First-principles data

Task: estimate the r2SCAN+rVV10 result for Pb(AsF6)F (P-1, triclinic).
Answer: cell volume V 228.4 Å³, number of formula units Z 2 and volume per atom 12.69 Å³

Task: estimate the r2SCAN+rVV10 result for Ag2GaS2Cl (Cmc21, orthorhombic).
Answer: volume of the conventional unit cell 522.2 Å³ and number of atoms in the cell 24

Q: What does r2SCAN+U give for monoclinic FePO4?
A: The volume of the unit cell (Z = 4) is 332.9 Å³.

Q: What does r2SCAN+rVV10 give for galena (PbS)?
A: The conventional cell volume (8 atoms) is 209.8 Å³.

Q: What does LDA give for quaternary Heusler CrFeCoGe (F-43m)?
A: The conventional cell volume is 173.9 Å³ and the number of atoms in the cell is 16.

Task: estimate the LDA result for Bi2TeS (R3m).
Answer: cell volume V (hexagonal axes) 331.4 Å³ and number of formula units Z 3

Task: estimate the HSE06 result for VIrRhZn (Imm2, orthorhombic).
Answer: unit cell volume (8 atoms) 107.0 Å³

Q: What does PBE give for ilmenite-type ZnSnO3?
A: The cell volume (hexagonal axes, Z = 6) is 362.1 Å³ and the volume per atom is 12.07 Å³.

Q: What does PBE give for Cd8Te3Se5 (Cm)?
A: The unit-cell volume is 1027 Å³ and the number of formula units Z is 2.

Q: What does r2SCAN give for LiAg4F5 (I4, tetragonal)?
A: The conventional cell volume is 255.4 Å³, the number of atoms in the cell is 20 and the volume per atom is 12.77 Å³.

Task: estimate the r2SCANh result for zero-dimensional perovskite Cs4PbBr6 (R-3c).
Answer: cell volume (hexagonal axes) 2884 Å³, number of atoms in the cell 66 and volume per atom 43.70 Å³

Task: estimate the r2SCAN result for Rb3BiS3 (P213, cubic).
Answer: unit cell volume 969.9 Å³ and number of atoms in the cell 28

Q: What does SevenNet-l3i5 (machine-learned potential) give for Cs2PbF6 (Fm-3m, cubic)?
A: The conventional cell volume (36 atoms) is 837.1 Å³.

Task: estimate the PET-OMAD-S (machine-learned potential) result for Ag3AlGa2S6 (P31m, trigonal).
Answer: conventional cell volume (Z = 1) 218.6 Å³

Q: What does r2SCAN+rVV10 give for NbGaGe (P3212, trigonal)?
A: The unit cell volume (9 atoms) is 145.7 Å³.

Q: What does r2SCAN give for NaGaTe2 (I-42d)?
A: The conventional cell volume is 541.3 Å³, the number of formula units Z is 4 and the volume per atom is 33.83 Å³.

Q: What does RPBE give for MgTe2O5 (Pbcn)?
A: The unit cell volume (32 atoms) is 512.6 Å³ and the volume per atom is 16.02 Å³.

Q: What does HSE06 give for MgSn (P-6m2, hexagonal)?
A: The volume of the conventional unit cell is 48.75 Å³, the number of formula units Z is 1 and the volume per atom is 24.37 Å³.

Task: estimate the r2SCAN result for BaMn(BO3)2 (R-3, rhombohedral).
Answer: volume of the unit cell (hexagonal axes, Z = 3) 352.2 Å³

Q: What does r2SCAN+U give for YNi2F7 (I4122, tetragonal)?
A: The volume of the unit cell is 426.8 Å³ and the number of atoms in the cell is 40.

Q: What does SevenNet-l3i5 (machine-learned potential) give for Ba4CoNi3Ga8 (Cm)?
A: The conventional cell volume (32 atoms) is 723.2 Å³.

Q: What does r2SCAN give for CaB2TeO6 (P21/c, monoclinic)?
A: The unit-cell volume is 494.8 Å³ and the number of formula units Z is 4.

Task: estimate the r2SCAN result for Ba4Bi3SnO12 (R-3).
Answer: unit-cell volume (hexagonal axes) 959.4 Å³ and number of atoms in the cell 60

Q: What does r2SCAN give for BaSiO3 (P21/c, monoclinic)?
A: The unit-cell volume is 617.6 Å³ and the number of atoms in the cell is 40.